| formula | symmetry | system | method | remark | result | observed |
|---|---|---|---|---|---|---|
| V3CrB4 | Pmm2 | - | r2SCAN meta-GGA | - | formation enthalpy -0.79 eV per atom | - |
| Ga16 La2 Pt9 | Immm, no. 71 | - | r2SCAN meta-GGA | - | formation enthalpy -0.79 eV per atom | - |
| CoRuGaGe | F-43m | - | r2SCAN meta-GGA | - | volume scaling exponent of the magnetic moment 3.46; hydrostatic bulk modulus 194 GPa | - |
| C6H7NO2 | P-1, no. 2 | - | r2SCAN+rVV10 | - | valence-band separation Ev1 − Ev2 0.19 eV | - |
| silver(II) disulfate | P-1, no. 2 | at 300 K | r2SCAN meta-GGA | - | frequency at which the normalised accumulated lattice thermal conductivity for 100 nm crystallites reaches 50% 45 cm^-1 | - |
| C14H17NO3 | Cc | - | r2SCAN+rVV10 | - | density of states effective mass for electrons 9.3 mₑ; NC (300 K) 7.1e+20 cm^-3; spacing of the two lowest CBs 0.00 eV; effective hole mass 4.4 mₑ; density of states effective mass of holes 12 mₑ; Nv at 300 K 1.1e+21 cm^-3 | - |
| La4AsSe3 | Cmmm | - | r2SCAN+rVV10 | - | La 5d PDOS at EF (states/eV/La atom) 0.71; La 4f PDOS at EF (states/eV/La atom) 0.16; As 4s PDOS at EF (states/eV/As atom) 0.002; As 4p PDOS at EF (states/eV/As atom) 0.073; Se 4p PDOS at EF (states/eV/Se atom) 0.061 | - |
| Hg2CdO2(SO4) | P-1 | - | r2SCAN meta-GGA | - | conduction-band effective mass at 5° from the a axis 0.36 mₑ; effective electron mass at 21° to the [01−1] direction 0.50 mₑ; effective electron mass at 19° to the [1−1−1] direction 0.76 mₑ | - |
| YAcCo4B4 | P4/mmm | - | r2SCAN meta-GGA | - | imaginary dielectric function ε2 (interband only) at 3 eV 9.5; imaginary dielectric function ε2 (interband only) at 5 eV 7.1 | - |
| C6H4F3N | P2_12_12_1, no. 19 | - | r2SCAN+rVV10 | - | number of electrons in occupied 2p states per C atom 2.5; occupied C 2p band center relative to the valence band maximum -5.84 eV; number of electrons in occupied 1s states per H atom 0.6; occupied H 1s band center relative to the valence band maximum -7.12 eV; number of electrons in occupied 2p states per N atom 4.1; occupied N 2p band center relative to the valence band maximum -5.73 eV | - |
| F6 Nb1 Zn1 | Pnma, no. 62 | - | PET-OMat, harmonic, on a structure that the potential relaxed and DFT didn't | - | MLIP-predicted lowest ω_opt(Γ) (< 0 if imaginary) 59 cm^-1; highest Γ-point phonon frequency without LO-TO splitting (machine-learning potential) 598 cm^-1; MLIP-predicted frequency of the softest cell-doubling mode (negative for an unstable mode) 35 cm^-1; frequency of the most unstable phonon mode with a machine-learned interatomic potential (negative, or 0 if all modes are stable) 0 cm^-1; MLIP maximum phonon frequency 598 cm^-1; average vibrational frequency calculated with a machine-learned force field 268 cm^-1 | - |
| potassium hypomanganate | I-42m, no. 121 | - | r2SCAN+U | - | EFG tensor eigenvalue Vzz for Mn 0.76 ×10²¹ V/m²; (Vxx − Vyy)/Vzz at the Mn site 0.00; magnitude of the Mn quadrupole coupling constant 6.09 MHz; maximum manganese nuclear quadrupole resonance (NQR) frequency 1.83 MHz; EFG tensor eigenvalue Vzz for O 7.66 ×10²¹ V/m²; (Vxx − Vyy)/Vzz at the O site 0.27 | - |
| Ge1 Hf1 Te4 | Cmc2_1, no. 36 | free holes | HSE06+SOC | - | peak relaxation-time-normalized power factor at 300 K with S at least 100 μV K⁻¹ in absolute value 2.3 ×10¹⁰ W/(m K² s); peak relaxation-time-normalized power factor at 600 K with S at least 100 μV K⁻¹ in absolute value 9.0 ×10¹⁰ W/(m K² s) | - |
| RbTlPdBr4 | Pmmm | - | r2SCAN+rVV10 | - | EFG tensor eigenvalue Vzz for Rb 1.15 ×10²¹ V/m²; (Vxx − Vyy)/Vzz at the Rb site 0.12; magnitude of the Rb quadrupole coupling constant 3.70 MHz; maximum rubidium nuclear quadrupole resonance (NQR) frequency 1.86 MHz; EFG tensor eigenvalue Vzz for Tl -3.70 ×10²¹ V/m²; (Vxx − Vyy)/Vzz at the Tl site 0.60 | - |
| As1 In1 Te1 Zn1 | R3m, no. 160 | Eu_In | r2SCAN+rVV10 with HSE06 band edges | further charges may be stable | ZPL (h⁺ capture at q = -1) 0.74 eV; Franck–Condon shift for hole capture at charge -1 0.07 eV; photoluminescence peak energy for radiative recombination of a valence-band hole with the defect in charge state -1 0.66 eV; emission FWHM at 300 K for hole capture in charge state -1 0.15 eV | - |
| As1 Cu1 Sr1 | P6_3/mmc, no. 194 | - | r2SCAN meta-GGA | - | specific heat capacity at 300 K 0.326 kJ/(kg K) | - |
| Ag1 Bi1 Se4 Si1 | C2, no. 5 | I-4 order | DD-r2SCANH | doubtful: the cells may differ in a second way, such as a distortion that only some of them made, so their differences needn't come from the stated change | computed VBM–CBM gap 1.17 eV | - |
| Mo1 Pd10 Ta1 | C2/m, no. 12 | - | mBEEF | - | density of electronic states g(E) within roughly 0.4 eV on either side of the Fermi level 0.678 states/eV per atom | - |
| Bi2 Pd4 Sb2 Zr3 | I-42m, no. 121 | - | r2SCAN+SOC | The undoped crystal's own electrons and holes change the coefficient by 10 μV/K or more up to 10¹⁸ per cm³ at 600 K and up to 10¹⁹ at 900 K, and the second set's often at heavier doping and lower temperature too. Those values, of which some even have their sign reversed, hang on the gap, and on giving electrons and holes the same relaxation time. HSE06 gives these bands a gap of 0.78 eV | intrinsic electrical conductivity divided by the relaxation time at 600 K 0.012 ×10¹⁸ per Ω m s; intrinsic electrical conductivity divided by the relaxation time at 900 K 0.22 ×10¹⁸ per Ω m s | - |
| Pd2CuZn | P4/mmm | - | r2SCAN meta-GGA | - | Pd 4d PDOS at EF (states/eV/Pd atom) 0.092; Cu 3d PDOS at EF (states/eV/Cu atom) 0.11; Zn 3d PDOS at EF (states/eV/Zn atom) 0.005 | - |
| Ag1 As1 Hg1 S3 | Cc, no. 9 | - | r2SCAN meta-GGA | - | n for E ∥ (θ = 45° from z, φ = 0° from x) 2.703; n for E ∥ (θ = 45° from z, φ = 180° from x) 2.904; refractive index for light polarized along the b axis 2.963 | - |
| MnFe2GeH | P4/mmm | - | r2SCAN meta-GGA | - | magnetisation μ0M 1.76 T; spin polarization ratio at the Fermi level 17 % | - |
| C1 Lu3 Sn1 | Pm-3m, no. 221 | - | PBEsol+SOC | - | temperature coefficient of resistance (TCR) at 300 K 0.37 % per K; ρ(77 K) 4.7 μΩ-cm; lowest 8 nm nanowire resistivity among the three axes at 300 K 60 μΩ-cm; current-weighted carrier mean free path ℓ (300 K) 8.1 nm; Drude relaxation time at 300 K 17 fs; κel at 300 K from the Wiedemann–Franz relation 28 W/(m·K) | - |
| C12H9EuN2O8 | Cc, no. 9 | - | r2SCAN+rVV10 | - | rigid-layer exfoliation energy 45.6 meV Å⁻²; interlayer d-spacing of the bulk 8.80 Å; d_min (interlayer, atom to atom) 1.74 Å | - |
| Cu2 In2 Pd3 | C2/m, no. 12 | - | r2SCAN meta-GGA | - | abs. cross section per particle volume (small sphere in water, 400–700 nm) 29 μm²/μm³; abs. cross section per particle volume (small sphere in water, 700–1350 nm) 3.9 μm²/μm³ | - |
| C2 Hf3 | P-3m1, no. 164 | - | r2SCAN+SOC | - | computed VBM–CBM gap 0.00 eV | - |
| La2 Ni2 Zn1 | C2/c, no. 15 | - | r2SCAN meta-GGA | - | computed VBM–CBM gap 0.00 eV | - |
| epsilon-gallium telluride | P-6m2, no. 187 | - | r2SCAN+rVV10 | - | formation enthalpy -0.41 eV per atom | GaTe (C2/m): formation enthalpy -78.8 kJ/mol (298 K, calorimetry) |
| Al1 In1 Se3 | R3m, no. 160 | - | SevenNet-l3i5+D3(BJ) (machine-learned potential) | - | formation enthalpy -0.65 eV per atom | - |
| Ca3AlAs3 | Pnma | - | DD-r2SCANH with spin-orbit coupling | - | computed VBM–CBM gap 1.54 eV | - |
| Ag4 Be1 F6 | Cc, no. 9 | - | r2SCAN meta-GGA | - | energy above the ground-state hull 16 meV/atom; atomization energy per atom 3.66 eV per atom; mass density 6.16 g cm⁻³ | - |
| AlAs0.6875Sb0.3125/GaAs0.625Sb0.375 on InP(001) | - | - | HSE06+SOC | - | conduction-band offset (second layer minus the first layer) -0.383 eV; valence-band offset (first layer minus the second layer) -0.503 eV; computed Eg(first layer) 1.523 eV; computed Eg(second layer) 0.637 eV | - |